H5Li4Rh (I4/mmm) | r2SCAN + SOC (remark: The undoped crystal's own electrons and holes change the coefficient by 10 μV/K or more up to 10²¹ per cm³ at 300 K, up to 10²¹ at 600 K and up to 10²¹ at 900 K, and the second set's often at heavier doping and lower temperature too. Those values, of which some even have their sign reversed, hang on the overlap, and on giving electrons and holes the same relaxation time. r2SCAN can close a real gap) | undoped Seebeck coefficient (a, 300 K): -3 μV/K | undoped Seebeck coefficient (a, 600 K): -7 μV/K | undoped Seebeck coefficient (a, 900 K): -10 μV/K | undoped Seebeck coefficient (c, 300 K): 3 μV/K | undoped Seebeck coefficient (c, 600 K): 5 μV/K | undoped Seebeck coefficient (c, 900 K): 8 μV/K
LiNbIrIn (F-43m) | TASK | hole mass (harmonic mean over directions): 0.278 m_e
Cs2Se4Si (C2/m) | r2SCAN and r2SCAN+rVV10 | electronic permittivity: 4.07 | ionic permittivity: 2.40 | refractive index: 2.02 | birefringence: 0.236 | reflectance below the gap: 0.114 | electronic polarisability: 29.5 Å³ per formula unit
Ba4FeO12Re2 (C2/m) | r2SCAN+U | hole mass (along b): 29 m_e
Cs2F10H4V (P2_1/c) | r2SCAN+U | magnetisation: 0.046 T
GaN2Nb (P3m1) | PET-MAD-S 1.6 (machine-learned potential) | formation energy: -0.6 eV per atom
CrTaV8 (C2/m) | DFT (r2SCAN) | mean distance from the Ta site to its 8 nearest neighbours: 2.642 Å
HgO (mercuric oxide) (R3m), in the CdO lattice | TASK | density of states within about 0.2 eV of the Fermi level: 0.062 states/eV per atom
amorphous Hf80Al20 oxynitride with 48% N | r2SCAN+rVV10 (remark: a learned potential made the glass; this method failed its lab check; its conductivities tend to be low) | Allen-Feldman thermal conductivity (100 K): 0.375 W/(m K) | Allen-Feldman thermal conductivity (150 K): 0.515 W/(m K) | Allen-Feldman thermal conductivity (200 K): 0.629 W/(m K) | Allen-Feldman thermal conductivity (250 K): 0.717 W/(m K) | Allen-Feldman thermal conductivity (400 K): 0.866 W/(m K) | Allen-Feldman thermal conductivity (500 K): 0.914 W/(m K)
GeInSbTe4 (R3m), (0001) plane strained biaxially by +1% | rVV10 | lowest optical phonon at the zone centre (negative if imaginary): -25.75 cm⁻¹
Ge2PdY3Zn3 (P-62m) | DFT (r2SCAN) | interband ε2 (0.5 eV): 14 | interband ε2 (0.75 eV): 35 | interband ε2 (1 eV): 24 | interband ε2 (1.25 eV): 22 | interband ε2 (1.5 eV): 17 | interband ε2 (2 eV): 19
palladium (111)/ditantalum nitride (0001), lattice match 3 | r2SCAN+rVV10 | work of separation: 5.63 J/m² | shortest distance across: 2.47 Å | contact potential: 0.488 eV